We ran r2SCAN on ErNi2B2 (C2/c) and found that its principal EFG component V_zz at the Ni site is -2.45 ×10²¹ V/m², its EFG asymmetry (Ni) is 0.94, its magnitude of the Ni quadrupole coupling constant is 9.59 MHz, its highest ν_NQR(Ni) is 5.45 MHz, its principal EFG component V_zz at the B site is 0.85 ×10²¹ V/m² and its EFG asymmetry (B) is 0.58.

We ran HSE06 + SOC on BiZnO3 (R3) and found that its electrical conductivity per relaxation time σ/τ of the undoped material at 900 K is 0.0014 ×10¹⁸ per Ω m s.

We ran r2SCAN on Sr2Pd6As (C2/m) and found that its average Sr Bader charge is 1.36 e, its average Pd Bader charge is -0.43 e and its average As Bader charge is -0.14 e.

When a-Si–B–Ca–La–O (19.2 at.% Si, 11.1 at.% B, 3.7 at.% Ca, 3 at.% La and 63.1 at.% O) is calculated with r2SCAN with HSE06's shift (remark: a learned potential made the glass), the theoretical optical band gap (Tauc) is 6.71 eV and the refractive index at a wavelength of 633 nm is 1.551.